Formula & Space group & Functional & Result \\
\hline
SrBi4Si3O13 & P63 & DFT (r2SCAN) & cell volume V 585.5 Å³; number of atoms in the cell 42 \\
PbHfO3 & No. 87 & DFT (PBE) & cell volume V 704.6 Å³; number of atoms in the cell 40 \\
HfZrV2H8 & No. 166 & PET-OMat-S (machine-learned potential) & cell volume V (hexagonal axes) 277.3 Å³; number of atoms in the cell 36 \\
Ba2MnPt4Sn3 & No. 115 & DFT (r2SCAN) & cell volume V 237.4 Å³; number of atoms in the cell 10 \\
Cd4HgS5 & Cm & MACE-MPA-0+D3(BJ) (machine-learned potential) & cell volume V (20 atoms) 509.6 Å³ \\
Mo2W2S7Te & No. 156 & HSE06+D3 & cell volume V (12 atoms) 223.0 Å³ \\
TiSnF8 & No. 4 & r²SCAN+U+rVV10 & cell volume V (Z = 4) 604.0 Å³; volume per atom 15.10 Å³ \\
LaCe2Sn3Bi6 & C2/m & DFT (r2SCAN) & cell volume V 701.7 Å³; number of atoms in the cell 24 \\
Ba6RhAu2Zn & No. 146 & DFT (r2SCAN) & cell volume V (hexagonal axes) 1239 Å³; number of formula units Z 3 \\
ScHf4N4 & No. 87 & PET-OMat-S (machine-learned potential) & cell volume V 233.9 Å³; number of formula units Z 2 \\
TaRu3In2 & No. 123 & PET-MAD-S 1.6 (machine-learned potential) & cell volume V 97.76 Å³; number of atoms in the cell 6 \\
InBNAs & No. 156 & MACE-MPA-0 (machine-learned potential) & cell volume V 62.38 Å³; number of atoms in the cell 4 \\